Within r²SCAN, RuCo3B5 (Cm, monoclinic) (remark: the magnetic order is undecided) is found to have a largest local moment of 0.76 Bohr magnetons, a magnetization of 0.27 T, an absolute spin polarisation at the Fermi level of 41 % and an energy gain of the FM state over the most stable alternative spin configuration of 4 meV per magnetic atom.
SnAg2Te2S (Cmc2_1, orthorhombic) was studied in r²SCAN + SOC (remark: The undoped crystal's own electrons and holes change the coefficient by 10 μV/K or more up to 10¹⁹ per cm³ at 300 K, up to 10²⁰ at 600 K and up to 10²⁰ at 900 K, and the second set's often at heavier doping and lower temperature too. Those values, of which some even have their sign reversed, hang on the gap, and on giving electrons and holes the same relaxation time. r2SCAN usually makes a gap too narrow. HSE06 gives these bands a gap of 0.52 eV), where its undoped electrical conductivity over relaxation time along the a axis at 300 K equals 0.060 ×10¹⁸ per Ω m s, its undoped electrical conductivity over relaxation time along the a axis at 600 K equals 0.52 ×10¹⁸ per Ω m s, its undoped electrical conductivity over relaxation time along the a axis at 900 K equals 1.2 ×10¹⁸ per Ω m s, its undoped electrical conductivity over relaxation time along the b axis at 300 K equals 0.10 ×10¹⁸ per Ω m s, its undoped electrical conductivity over relaxation time along the b axis at 600 K equals 0.83 ×10¹⁸ per Ω m s and its undoped electrical conductivity over relaxation time along the b axis at 900 K equals 1.9 ×10¹⁸ per Ω m s.
The (001) surface of Li2PbO2 (I4/mmm) was studied in r²SCAN (remark: perhaps lowered by a distortion), where its γ_surf equals 2.46 J m-2.
Within r²SCAN, CuCaAs2O7 (P2_1/c, monoclinic) is found to have an average electron effective mass of 26.00 m₀.
wurtzite lithium bromide was studied in r²SCAN, where its average electron effective mass equals 0.42 m₀.
Within r²SCAN+rVV10, Sn3InTl3S8 (R-3m, rhombohedral) is found to have a mean atoms-in-molecules (AIM) charge on Tl of 0.59 e, a mean atoms-in-molecules (AIM) charge on In of 1.44 e, a mean atoms-in-molecules (AIM) charge on Sn of 1.46 e and a mean atoms-in-molecules (AIM) charge on S of -0.95 e.
Within r²SCAN, Al3Ir2Rh (P4/mmm, tetragonal) is found to have an ε_1 at 633 nm of 1.4 and an ε_2 at 633 nm of 15.
CuNb2Sb3 (P-4m2) was studied in r²SCAN, where its average volume per atom equals 19.8 Å^3/atom.
GaFeMn2N (P4/mmm, tetragonal) was studied in r²SCAN, where its D(E) averaged from about 0.2 eV below to about 0.2 eV above E_F equals 0.572 states/eV per atom, its spin polarization ratio near the Fermi energy equals -9.76 % and its highest spin magnetic moment among all atomic sites equals 3.456 Bohr magnetons.
Within r²SCAN+U+rVV10, Mo2NCl7 (P-1, triclinic) is found to have a mean Bader basin volume V_Bader of Mo of 11.8 Å^3, a mean Bader basin volume V_Bader of N of 15.4 Å^3 and a mean Bader basin volume V_Bader of Cl of 30.6 Å^3.
hcp Pd (P63/mmc) was studied in SG4, where its D(E) averaged from about 0.2 eV below to about 0.2 eV above E_F equals 2.366 states/eV per atom and its average Fermi velocity equals 2.516 10⁵ m/s.
AgSr4 (Pm-3m, cubic) was studied in HSE06, where its polycrystalline longitudinal elastic wave velocity v_l equals 3.007 km/s, its aggregate shear-wave velocity V_S equals 1.714 km/s and its θ_D from the mean sound velocity equals 153.0 K.